Simulation summary

* Al2As3B2P (space group Pm): HSE cell volume 137.8 Å³, number of formula units Z 1
* GeSbSe (space group Pnna): HSE06+D3 cell volume 664.6 Å³, number of atoms in the cell 24
* C2N4O4S3 (space group C2/c): r2SCAN+D3(BJ) cell volume 775.3 Å³, number of atoms in the cell 52
* CuInSb (space group I4mm): r2SCAN+SOC cell volume 130.0 Å³, number of formula units Z 2
* Sb2SiSn (space group R3m): PBE+D3(BJ) cell volume (hexagonal axes) 412.5 Å³, number of formula units Z 3
* AsLaMg2S5 (space group P-1): r2SCAN+rVV10 cell volume 1526 Å³, number of atoms in the cell 72
* AlAsGaN (space group P3m1): GGA-PBEsol cell volume 64.23 Å³, number of formula units Z 1
* AgCo4Ta3 (space group P3m1): GGA-PBEsol cell volume 113.2 Å³, number of atoms in the cell 8
* Na2Te (space group Fm-3m): PET-OMat-S (machine-learned potential) cell volume (12 atoms) 394.7 Å³, volume per atom 32.89 Å³
* AgCu5 (space group P4/mmm): HSE cell volume 78.00 Å³, number of atoms in the cell 6
* Ba2SeICl (space group P3m1): r2SCAN+rVV10 cell volume (Z = 1) 195.4 Å³
* VW6O12 (space group R-3): r²SCAN cell volume (hexagonal axes, Z = 3) 672.6 Å³
* Be2Ca2CuP3 (space group P63/mmc): r²SCAN cell volume 273.3 Å³, number of atoms in the cell 16, volume per atom 17.08 Å³
* Br6InSeTl (space group I-4): r²SCAN cell volume (Z = 2) 569.1 Å³
* Gd9O14Tl (space group R3m): r²SCAN cell volume (hexagonal axes) 1084 Å³, number of atoms in the cell 72, volume per atom 15.06 Å³
* InLaLi4 (space group Cmmm): HSE03 cell volume 271.6 Å³, number of atoms in the cell 12
* Cd2HgMgTe4 (space group R3m): r²SCAN cell volume (hexagonal axes) 838.6 Å³, number of formula units Z 3, volume per atom 34.94 Å³
* ordered Nb0.5Ta0.5C (space group P4/nmm): r²SCAN cell volume 89.42 Å³, number of atoms in the cell 8, volume per atom 11.18 Å³
* N7Sn8Ti13 (space group R-3m): r²SCAN cell volume (hexagonal axes) 1252 Å³, number of atoms in the cell 84, volume per atom 14.90 Å³
* PTi3 (space group Cmcm): r²SCAN cell volume 247.4 Å³, number of formula units Z 4
* CdHg5S6 (space group C2): PET-OMat-S (machine-learned potential) cell volume (24 atoms) 628.1 Å³
* Bi2SSc3 (space group Immm): r²SCAN cell volume (Z = 2) 287.0 Å³
* NaPS2 (space group Cc): HSE cell volume 377.3 Å³, number of atoms in the cell 16, volume per atom 23.58 Å³
* Ru3NiGeSi3 (space group Pm): PET-OMat-S (machine-learned potential) cell volume (8 atoms) 109.3 Å³